At the r²SCAN level, Sr2AlO3F in P4/nmm shows a unit-cell volume of 183.3 Å³ and a number of formula units Z of 2. According to PBE, antimony monoiodide in P63/mmc has a unit cell volume of 127.1 Å³ and a number of atoms in the cell of 4. At the HSE06 level, Ba2PbTe3 in P-3m1 shows a unit cell volume (Z = 1) of 243.1 Å³ and a volume per atom of 40.51 Å³. At the r2SCAN+rVV10 level, C9H20ClO3PV in P-1 shows a unit cell volume (Z = 2) of 617.4 Å³. At the r²SCAN level, Cu4Ti3Ca3 in P4/mmm shows a unit cell volume of 200.5 Å³ and a number of formula units Z of 1. At the HSE06 level, PtRhTa in P63/mmc shows a unit-cell volume (Z = 2) of 92.46 Å³. According to PBE, Li2N3Cl in C222 has a volume of the unit cell (Z = 4) of 492.7 Å³. At the r²SCAN level, TeSO4 in Ima2 shows a cell volume of 357.2 Å³, a number of formula units Z of 4 and a volume per atom of 14.88 Å³. According to r²SCAN, CoMo3B3 in Cmcm has a volume of the conventional unit cell (28 atoms) of 285.0 Å³ and a volume per atom of 10.18 Å³. According to r²SCAN, DyLuS3 in R32 has a unit cell volume (hexagonal axes, Z = 6) of 736.5 Å³. At the HSE06 level, RbCsGeBr3Cl in I4mm shows a unit cell volume of 530.3 Å³ and a number of atoms in the cell of 14. According to HISS, Al3InAs2Sb2 in R3m has a cell volume (hexagonal axes) of 648.9 Å³ and a number of formula units Z of 3.